Computed values

At the r²SCAN+rVV10, harmonic level, Cd4 Pt2 Sr1 (P42/mnm) shows a highest phonon by r2SCAN with dispersion forces of 179 cm⁻¹, a vibrational entropy at 298 K by r2SCAN with dispersion forces of 318.5 J/(mol K), a frequency of the most imaginary phonon by r2SCAN with dispersion forces (negative, or 0 if there is none) of 0 cm⁻¹, a root-mean-square displacement of Pt along one axis at 0 K by r2SCAN with dispersion forces of 0.0357 Å, a mean force constant of Pt by r2SCAN of 112 N/m and a root-mean-square displacement of Pt along one axis at 298 K by r2SCAN of 0.104 Å.